Crystal  Space group  System  Method  Result  measured
CdInPSe  R3m, No. 160  at 600 K  r2SCAN+rVV10  lattice thermal conductivity (κl) along [100] 4.2 W/(m·K); LTC along the b-axis 4.2 W/(m·K); κL along c 3.6 W/(m·K)  -
CdSnSbP  I2_12_12_1, No. 24  at 300 K  r2SCAN+rVV10  lattice thermal conductivity 5.7 W/(m·K); isotopically pure lattice thermal conductivity 5.7 W/(m·K); lattice thermal conductivity including grain-boundary scattering (100 nm grains) 2.4 W/(m·K); lattice thermal diffusivity αL 4.3 mm²/s; CV 1.32 MJ/(m³ K); heat-capacity-weighted anharmonic phonon linewidth as a percentage of frequency 1.3  -
Rb2CoSe2  Ibam, No. 72  at 300 K  r2SCAN+rVV10  lattice thermal conductivity (κl) along [100] 0.94 W/(m·K); LTC along the b-axis 0.79 W/(m·K); κL along c 1.7 W/(m·K)  -
Cu2CdO4  I4_1/a, No. 88  at 600 K  r2SCAN meta-GGA  lattice thermal conductivity (κl) along [100] 4.1 W/(m·K); LTC along the b-axis 4.1 W/(m·K); κL along c 5.2 W/(m·K)  -
wurtzite InSb  P6_3mc, No. 186  at 300 K  r2SCAN+rVV10  lattice thermal conductivity 11 W/(m·K); isotopically pure lattice thermal conductivity 11 W/(m·K); lattice thermal conductivity including grain-boundary scattering (100 nm grains) 4.9 W/(m·K); lattice thermal diffusivity αL 9.9 mm²/s; CV 1.16 MJ/(m³ K); heat-capacity-weighted anharmonic phonon linewidth as a percentage of frequency 1.2  InSb (F-43m): thermal conductivity = 0.18 W/(cm K) (300 K)
SrMgH4  Cmc2_1, No. 36  at 300 K  r2SCAN meta-GGA  lattice thermal conductivity (κl) along [100] 5.2 W/(m·K); LTC along the b-axis 2.2 W/(m·K); κL along c 3.0 W/(m·K)  -
GeP2S6  R3  at 300 K  r2SCAN+rVV10  lattice thermal conductivity 6.3 W/(m·K); isotopically pure lattice thermal conductivity 6.3 W/(m·K); lattice thermal conductivity including grain-boundary scattering (100 nm grains) 3.5 W/(m·K); lattice thermal diffusivity αL 3.8 mm²/s; CV 1.65 MJ/(m³ K); heat-capacity-weighted anharmonic phonon linewidth as a percentage of frequency 1.6  -
La2ZnPdO6  P2_1/c, No. 14  at 600 K  r2SCAN meta-GGA  lattice thermal conductivity 2.2 W/(m·K); isotopically pure lattice thermal conductivity 2.2 W/(m·K); lattice thermal conductivity including grain-boundary scattering (100 nm grains) 1.8 W/(m·K); lattice thermal diffusivity αL 0.69 mm²/s; CV 3.14 MJ/(m³ K); heat-capacity-weighted anharmonic phonon linewidth as a percentage of frequency 6.2  -
Ta4Ir5Sb5  I-4  at 600 K  r2SCAN meta-GGA  lattice thermal conductivity 6.1 W/(m·K); isotopically pure lattice thermal conductivity 6.1 W/(m·K); lattice thermal conductivity including grain-boundary scattering (100 nm grains) 3.8 W/(m·K); lattice thermal diffusivity αL 3.2 mm²/s; CV 1.94 MJ/(m³ K); heat-capacity-weighted anharmonic phonon linewidth as a percentage of frequency 0.66  -
Ba2Cd(BO3)2  C2/m  at 300 K  r2SCAN meta-GGA  lattice thermal conductivity (κl) along [100] 2.3 W/(m·K); LTC along the b-axis 2.6 W/(m·K); κL along c 2.0 W/(m·K)  -